Computed values

When CuAu-ordered InGaP2 (P-4m2) is calculated with GGA-PBE, the unit cell volume is 94.44 Å³, the number of atoms in the cell is 4 and the volume per atom is 23.61 Å³.
When Sc2GeTe (R3m) is calculated with r²SCAN, the unit cell volume (hexagonal axes, 12 atoms) is 283.7 Å³.
When LiZnI7 (P1) is calculated with r²SCAN, the unit cell volume (9 atoms) is 370.9 Å³.
We ran r²SCAN on AgAlF6 (R-3) and found that its unit cell volume (hexagonal axes) is 283.3 Å³, its number of atoms in the cell is 24 and its volume per atom is 11.80 Å³.
When rock-salt SrS (Fm-3m) is calculated with GGA-PBE, the unit cell volume (Z = 4) is 223.8 Å³ and the volume per atom is 27.98 Å³.
When LuPaIr2 (P21/c) is calculated with r²SCAN, the unit cell volume (Z = 4) is 326.7 Å³.
We ran r²SCAN on SiS2 (Pna21) and found that its unit cell volume (Z = 4) is 265.9 Å³ and its volume per atom is 22.16 Å³.
When SiSe2 (I-42d) is calculated with r²SCAN+rVV10, the unit cell volume (Z = 4) is 306.8 Å³.